Computed values

Within WC, Li2AuBi (#63) is found to have a unit cell volume of 330.4 Å³ and a number of formula units Z of 4.
Pb2SSe (P4/mmm) was studied in PET-OMat-S (machine-learned potential), where its unit cell volume equals 114.4 Å³ and its number of formula units Z equals 1.
BaNiSn (#198) was studied in DFT (PBEsol), where its unit cell volume equals 321.9 Å³ and its number of atoms in the cell equals 12.
Pb2CdF6 (#71) was studied in r2SCAN meta-GGA, where its unit cell volume (Z = 2) equals 284.0 Å³.
Within BEEF-vdW, Sn3STe2 (Cm) is found to have a unit cell volume of 387.9 Å³ and a number of formula units Z of 2.
Ti6Rh2Mn3Co (#107) was studied in DFT (PBEsol), where its unit cell volume (24 atoms) equals 316.5 Å³.
KHC5O4S2 (P21/c) was studied in r2SCAN meta-GGA, where its unit cell volume (52 atoms) equals 803.4 Å³.
Within r2SCAN meta-GGA, Cu2CoSiS4 (#121) is found to have a unit cell volume (16 atoms) of 281.3 Å³.
K2U2PuS6 (#12) was studied in r2SCAN+rVV10, where its unit cell volume equals 639.5 Å³, its number of atoms in the cell equals 22 and its volume per atom equals 29.07 Å³.
HfMoSiC3 (P3m1) was studied in DFT (PBEsol), where its unit cell volume (Z = 2) equals 153.9 Å³.
Within r2SCAN+rVV10, SrBSe3 (#14) is found to have a unit cell volume of 503.4 Å³, a number of atoms in the cell of 20 and a volume per atom of 25.17 Å³.
Within r2SCAN+rVV10, PbYCl5 (#15) is found to have a unit cell volume (Z = 4) of 875.3 Å³.